HSE06 hybrid DFT predicts that MgNi2Ga in P4/mmm has an energy of formation of -0.3 eV per atom.
r2SCAN meta-GGA gives SrZrO$_3$ in #12 an energy of formation of -3.5 eV per atom. In experiments on SrZrO3 (Pnma), the formation enthalpy is -422.6 kcal/mol (298 K).
r2SCAN+rVV10 predicts that a random solid solution of CuAlSe$_{0.75}$Te$_{1.25}$ in #122 has an energy of formation of -0.5 eV per atom.
vdW-DF-cx gives Sr$_2$N in #166 an energy of formation of -0.7 eV per atom.
DFT-LDA gives FeGe$_2$C$_6$P$_6$ in #162 (remark: doubtful: it includes the strain energy of another functional's geometry) an energy of formation of 1.2 eV per atom.
HSE06 hybrid DFT gives Sc$_3$TiO in #221 (remark: not the ground state) an energy of formation of -1.2 eV per atom.
r2SCAN meta-GGA gives V$_2$W$_3$C$_2$N$_3$ in #187 an energy of formation of -0.5 eV per atom.
r2SCAN meta-GGA predicts that V2OSe2 in I4/mmm has an energy of formation of -1.5 eV per atom.
MACE-MPA-0 (machine-learned potential) gives orthorhombic Mo$_2$NiB$_2$ an energy of formation of -0.5 eV per atom.
DFT-LDA predicts that chalcopyrite CuAlTe$_2$ has an energy of formation of -0.3 eV per atom.
r2SCAN meta-GGA predicts that Ti$_4$Ta$_3$N$_8$ in #212 has an energy of formation of -1.6 eV per atom.
rVV10 gives HfMo$_3$S$_6$Te$_2$ in #156 an energy of formation of -0.8 eV per atom.
r2SCAN+rVV10 predicts that SbI in #12 has an energy of formation of -0.2 eV per atom.
r2SCAN meta-GGA predicts that AgMg$_2$InS$_4$ in #31 has an energy of formation of -1.1 eV per atom.
r2SCAN meta-GGA gives Mg$_2$NiZn$_3$ in #166 an energy of formation of -0.2 eV per atom.
r2SCAN meta-GGA predicts that CaIn$_2$Te$_4$ in #97 has an energy of formation of -0.8 eV per atom.
r2SCAN meta-GGA gives thiospinel Ni$_2$CoS$_4$ in #227 an energy of formation of -0.5 eV per atom.
r2SCAN+rVV10 gives monoclinic TlGaS2 in C2/c an energy of formation of -0.8 eV per atom.
DFT-LDA predicts that ordered Cs$_{0.5}$K$_{0.5}$GaPb in #99 (remark: doubtful: it includes the strain energy of another functional's geometry) has an energy of formation of -0.2 eV per atom.
BEEF-vdW, with its ensemble's spread gives zinc-blende HgSe in F-43m an energy of formation of -0.1 eV per atom. In experiments on it, the formation enthalpy is -0.225 eV/atom (298 K).
r2SCAN meta-GGA predicts that a random solid solution of Mo$_{1.5}$Ta$_{1.5}$B$_2$ in #127 has an energy of formation of -0.6 eV per atom.
PET-OMat-S (machine-learned potential) predicts that IrRh$_2$Ga$_3$ in #123 has an energy of formation of -0.6 eV per atom.
r2SCAN+U gives RbTlUCl$_6$ in #163 an energy of formation of -2.0 eV per atom.
r2SCAN+rVV10 predicts that Ba$_2$OSe in #31 has an energy of formation of -2.5 eV per atom.
r2SCAN+rVV10 predicts that CaIn$_2$Se$_4$ in #166 has an energy of formation of -1.1 eV per atom.
DFT (PBEsol) predicts that Na3Li5Te4 in P-43m has an energy of formation of -0.9 eV per atom.
vdW-DF-C09 predicts that Co$_4$NiAl$_5$ in #123 has an energy of formation of -0.6 eV per atom.
r2SCAN meta-GGA gives MnPdPtO$_6$ in #163 an energy of formation of -0.9 eV per atom.
r2SCAN meta-GGA predicts that Sr2RhAuC in P4/mmm has an energy of formation of -0.4 eV per atom.
r2SCAN+rVV10+SOC predicts that Ba$_2$MgSe$_2$Cl$_2$ in #139 has an energy of formation of -2.3 eV per atom.
r2SCAN meta-GGA gives YbCr$_4$Al$_8$ in #139 an energy of formation of -0.3 eV per atom.
rMS-RPBEl predicts that CoNi$_3$GeSi$_3$ in #146 (remark: doubtful: it includes the strain energy of another functional's geometry) has an energy of formation of -0.4 eV per atom.